Computed values

## PdRhNi₂AsP [P4mm]
r2SCAN-L results
unit cell volume: 79.22 Å³
number of formula units Z: 1

## ordered Sc₂Se₁.₅Te₁.₅ [P2/m]
rev-vdW-DF2 results
volume of the conventional unit cell: 271.7 Å³
number of atoms in the cell: 10

## LaCuS₂ [Pnma]
r²SCAN results
volume of the conventional unit cell (Z = 4): 374.4 Å³
volume per atom: 23.40 Å³

## Mg₁₆Hf₁₆PN₃₁ [Fmm2]
r2SCANh results
cell volume V: 2906 Å³
number of formula units Z: 4
volume per atom: 11.35 Å³

## SmLa [P4/mmm]
SevenNet-0 (machine-learned potential) results
unit cell volume (Z = 1): 71.17 Å³

## α′-gallium(III) sulfide [Cc]
r²SCAN results
unit cell volume (Z = 4): 439.8 Å³
volume per atom: 21.99 Å³

## Au7In8SbSe16 [Pm]
HSEsol results
volume of the conventional unit cell (Z = 1): 930.6 Å³
volume per atom: 29.08 Å³

## CsCuTe [P2₁/m]
MACE-MPA-0 (machine-learned potential) results
unit cell volume: 262.3 Å³
number of atoms in the cell: 6

## Y₃Ru₂Al [P4/mmm]
PET-OMat-S (machine-learned potential) results
cell volume (Z = 1): 126.7 Å³

## SnZrS3Se [Cm]
r2SCAN+D3(BJ)-ATM results
volume of the unit cell (Z = 2): 290.3 Å³

## Pd₂Zn₃ [R3̄m]
r²SCAN results
unit cell volume (hexagonal axes, 15 atoms): 210.7 Å³

## Sc₂Pt₁₀SiGe [I4/mmm]
r²SCAN results
unit-cell volume (28 atoms): 444.5 Å³
volume per atom: 15.87 Å³